Br2ClNa3 [Immm] / r²SCAN+rVV10 / average atomic basin volume of sodium from Bader analysis: 9.3 Å³ / average atomic basin volume of bromine from Bader analysis: 40.9 Å³ / average atomic basin volume of chlorine from Bader analysis: 36.1 Å³
TiTa4Se8 [P63/mmc] / r2SCAN / average atomic basin volume of titanium from Bader analysis: 10.7 Å³ / average atomic basin volume of tantalum from Bader analysis: 14.5 Å³ / average atomic basin volume of selenium from Bader analysis: 25.4 Å³
K2PaF7 [C2/c] / r2SCAN / average atomic basin volume of potassium from Bader analysis: 19.2 Å³ / average atomic basin volume of protactinium from Bader analysis: 13.8 Å³ / average atomic basin volume of fluorine from Bader analysis: 14.3 Å³
Ca2Ge4IrRh3 [P-4m2] / r2SCAN / average atomic basin volume of calcium from Bader analysis: 13.4 Å³ / average atomic basin volume of rhodium from Bader analysis: 19.5 Å³ / average atomic basin volume of iridium from Bader analysis: 22.2 Å³ / average atomic basin volume of germanium from Bader analysis: 17.9 Å³
AgIrO4 [P-1] / r2SCAN / average atomic basin volume of silver from Bader analysis: 17.0 Å³ / average atomic basin volume of iridium from Bader analysis: 11.3 Å³ / average atomic basin volume of oxygen from Bader analysis: 11.7 Å³
GaSiTi2 [Amm2] / r2SCAN / average atomic basin volume of titanium from Bader analysis: 11.2 Å³ / average atomic basin volume of gallium from Bader analysis: 19.1 Å³ / average atomic basin volume of silicon from Bader analysis: 20.7 Å³
C6H11N15O6 [P-1] / r²SCAN+rVV10 / average atomic basin volume of carbon from Bader analysis: 6.3 Å³ / average atomic basin volume of hydrogen from Bader analysis: 3.3 Å³ / average atomic basin volume of oxygen from Bader analysis: 16.3 Å³ / average atomic basin volume of nitrogen from Bader analysis: 12.3 Å³
Tb7IrBr12 [R-3] / r²SCAN+rVV10 / average atomic basin volume of terbium from Bader analysis: 17.9 Å³ / average atomic basin volume of iridium from Bader analysis: 36.7 Å³ / average atomic basin volume of bromine from Bader analysis: 38.1 Å³
dicopper tin trisulfide [Cmc21] / r2SCAN / average atomic basin volume of copper from Bader analysis: 13.9 Å³ / average atomic basin volume of tin from Bader analysis: 19.0 Å³ / average atomic basin volume of sulfur from Bader analysis: 24.4 Å³
Ag2Au4CaGa [R-3m] / r2SCAN / average atomic basin volume of calcium from Bader analysis: 12.1 Å³ / average atomic basin volume of silver from Bader analysis: 17.5 Å³ / average atomic basin volume of gold from Bader analysis: 22.1 Å³ / average atomic basin volume of gallium from Bader analysis: 13.0 Å³
Cl5Rb2SeTa [I4mm] / r²SCAN+rVV10 / average atomic basin volume of rubidium from Bader analysis: 27.2 Å³ / average atomic basin volume of tantalum from Bader analysis: 11.6 Å³ / average atomic basin volume of selenium from Bader analysis: 34.8 Å³ / average atomic basin volume of chlorine from Bader analysis: 30.4 Å³
Cl8Pb2TlY [P2/m] / r²SCAN+rVV10 / average atomic basin volume of thallium from Bader analysis: 31.3 Å³ / average atomic basin volume of lead from Bader analysis: 25.0 Å³ / average atomic basin volume of yttrium from Bader analysis: 14.1 Å³ / average atomic basin volume of chlorine from Bader analysis: 34.0 Å³